{"compound": "DyYb", "space_group": "R-3m", "method": "DFT (r2SCAN)", "unit cell volume (hexagonal axes) [Å³]": 193.7, "number of formula units Z": 3}
{"compound": "Cu₂GeS₃", "space_group": "Imm2", "method": "HSE12", "volume of the conventional unit cell (Z = 2) [Å³]": 223.3}
{"compound": "InSCl", "space_group": "R3m", "method": "DFT-LDA", "unit-cell volume (hexagonal axes, Z = 3) [Å³]": 234.2, "volume per atom [Å³]": 26.03}
{"compound": "AgInSnS₄", "space_group": "Imma", "method": "DFT (r2SCAN)", "unit-cell volume (Z = 4) [Å³]": 634.2}
{"compound": "InB₄PAs₄", "space_group": "I-4", "method": "r2SCAN+rVV10", "volume of the unit cell [Å³]": 308.0, "number of atoms in the cell": 20, "volume per atom [Å³]": 15.40}
{"compound": "PbHgTe₂", "space_group": "R-3m", "method": "DFT-LDA", "unit-cell volume (hexagonal axes) [Å³]": 347.5, "number of formula units Z": 3, "volume per atom [Å³]": 28.95}
{"compound": "CdIrZn2", "space_group": "I-4m2", "method": "DFT-LDA", "unit cell volume (Z = 2) [Å³]": 114.6}
{"compound": "In₃Sn", "space_group": "Pm-3m", "method": "WC", "unit-cell volume [Å³]": 103.7, "number of formula units Z": 1}